Simulation summary

crystal	space group	functional	remark	result
MgHf2Co3	P4/mmm	r²SCAN	-	volume of the unit cell (Z = 1) 92.40 Å³; volume per atom 15.40 Å³
Sb3Sn4	R-3m	rev-vdW-DF2	-	volume of the conventional unit cell (hexagonal axes, Z = 3) 626.4 Å³
NW	P6_3mc	rSCAN	-	unit cell volume (Z = 2) 46.64 Å³
B2 NbRu	Pm-3m	GGA-PBE	-	unit cell volume 31.83 Å³; number of formula units Z 1
FNW	P2_1/c	r²SCAN	-	unit-cell volume (12 atoms) 148.3 Å³
fluorite O2Ti	-	LDA	-	volume of the conventional unit cell 106.9 Å³; number of formula units Z 4
Hf3Pd5	P4/mmm	r2SCAN+rVV10	-	volume of the unit cell (Z = 1) 135.4 Å³
O	P42/mnm	r2SCAN+D3(BJ)	doubtful: two programs disagree under rVV10	unit cell volume 71.86 Å³; number of atoms in the cell 4
Rh2O3(II)-type In2O3	-	GGA-PBEsol	-	cell volume V 246.9 Å³; number of atoms in the cell 20
Cd3HgTe6Zn2	P3m1	Stillinger-Weber (force field)	-	cell volume 382.9 Å³; number of formula units Z 1
Al2AsCuN4	I-4	r2SCANh	-	unit cell volume 169.1 Å³; number of atoms in the cell 16
CSi	Imm2	GFN1-xTB (tight binding)	-	unit cell volume (Z = 4) 97.06 Å³; volume per atom 12.13 Å³
F2NaO2V	P2_1	r²SCAN	-	unit cell volume 151.2 Å³; number of atoms in the cell 12
Y3CuAl5	P-62m	PET-MAD-S 1.6 (machine-learned potential)	-	cell volume 182.6 Å³; number of atoms in the cell 9
Be2SnGeAs4	I-4	r²SCAN	-	volume of the unit cell 336.2 Å³; number of atoms in the cell 16
Zr3Mo3N4	R32	GGA-PBEsol	-	conventional cell volume (hexagonal axes, Z = 3) 373.2 Å³
TaNb3RuN5	P3m1	GGA-PBEsol	-	unit cell volume (Z = 1) 105.7 Å³; volume per atom 10.57 Å³
C3CrNb3	R3m	r²SCAN	-	volume of the conventional unit cell (hexagonal axes, Z = 3) 242.8 Å³
rock-salt CdTe	-	r²SCAN	-	volume of the conventional unit cell 225.1 Å³; number of formula units Z 4
BaNO11P3	P2_1/c	r²SCAN	-	unit cell volume (64 atoms) 1042 Å³
BiO12P3Pb3	Cc	GGA-PBEsol	-	volume of the conventional unit cell 1123 Å³; number of formula units Z 4; volume per atom 14.78 Å³
Co2Ni3Si10	Immm	r²SCAN	-	cell volume 380.1 Å³; number of formula units Z 2; volume per atom 12.67 Å³
Co2GeSi	Pmc2_1	SevenNet-0 (machine-learned potential)	-	conventional cell volume 99.63 Å³; number of formula units Z 2; volume per atom 12.45 Å³
thortveitite-type In2Ge2O7	C2/m	MACE-MPA-0 (machine-learned potential)	-	unit cell volume 296.5 Å³; number of formula units Z 2